When Ni3Co2 in Fdd2, No. 43 is calculated with DFT (r2SCAN), the magnetic polarization J is 1.29 T and the spin polarization at the Fermi level is -73 %. When Ni0.6Co0.4 (alloy, fcc, Fm-3m) is measured, the saturation magnetisation is 1.16 T.
When HoAgTe2 in P-421m is calculated with r2SCAN + spin-orbit coupling (remark: The undoped crystal's own electrons and holes change the coefficient by 10 μV/K or more up to 10¹⁸ per cm³ at 900 K, and the second set's often at heavier doping and lower temperature too. Those values hang on the gap, and on giving electrons and holes the same relaxation time. r2SCAN usually makes a gap too narrow. In the DFT code and without spin-orbit coupling, HSE06 gives these bands a gap of 1.42 eV), the Seebeck coefficient S of the undoped material at 600 K is 127 μV/K and the Seebeck coefficient S of the undoped material at 900 K is 64 μV/K.